Simulation summary

Formula & Space group & Functional & Remark & Computed E$_{gap}$ [eV] \\
\hline
C$_{28}$H$_{26}$N$_4$O$_4$ & P$\bar{1}$ & hybrid DFT (HSE06) & - & 3.31 \\
Zr-Co-Ag compound Zr$_2$Co$_2$Ag & C2/m & AM05 & - & 0.00 \\
Nb-Ni compound NbNi$_2$ & P6/mmm & HISS & - & 0.00 \\
magnesium hydride (MgH$_2$) & Pbca & hybrid DFT (HSE06) & - & 2.95 \\
Mg$_7$SiN$_6$ & Ibam & hybrid DFT (HSE06) & - & 2.80 \\
NaAg3TiS4 & P-43m & hybrid DFT (HSE06) & - & 2.48 \\
Cs$_2$Cu$_2$Sb$_2$Se$_5$ & P$\bar{1}$ & hybrid DFT (HSE06) & - & 1.63 \\
ordered AlSb$_{0.5}$P$_{0.5}$ & P$\bar{4}$m2 & hybrid DFT (HSE06) & - & 1.25 \\
Zr6MnGe2 & P-62m & DFT (r2SCAN) & - & 0.00 \\
Pu$_2$N$_2$Te & I4/mmm & hybrid DFT (HSE06) & - & 0.00 \\
Hf-V-Ru compound Hf$_2$VRu & P4/mmm & hybrid DFT (HSE06) & not the ground state & 0.00 \\
In$_4$NP$_2$Bi & P3m1 & hybrid DFT (HSE06) & - & 0.00 \\